Computed values

compound	space group	theory	magnetic moment [μB/formula unit]
PbFe2O3	P21/m	r2SCAN	0.00